| crystal | space group | case | method | result |
|---|---|---|---|---|
| orthorhombic Rb₂Au₃ | Immm | - | DFT (r2SCAN) | median phonon energy weighted by contribution to the resistivity at 77 K 6.5 meV |
| orthorhombic Ba₂MnTe₃ | Pnma | 300 K | r2SCAN+rVV10 | phonon frequency below which 50% of the heat is carried for a grain size of 100 nm 40 cm-1; phonon frequency below which 90% of the heat is carried for a grain size of 100 nm 85 cm-1 |